Computed values

Compound	Symmetry	System	Method	Result
LiAl(NH2)4	P21/c	self-trapped hole	r2SCAN+rVV10	trapping energy 0.99 eV; level above valence band 2.72 eV; distortion energy 1.73 eV
AcI2Cl	Cmcm, orthorhombic	-	r2SCAN+rVV10 shifted to the HSE06 gap	refractive index at long wavelengths 2.03; electronic permittivity 4.13; refractive index at 589 nm 2.09; birefringence at long wavelengths 0.122; birefringence at 589 nm 0.141; Abbe number 24
Cr2BiGdO8	I-4m2, tetragonal	-	r2SCAN+rVV10	computed band gap 0.00 eV
CuAgO2	P2_1/c, monoclinic	(010) surface plane, 6.5 Å film	HSE06 hybrid DFT	surface ionization energy 5.68 eV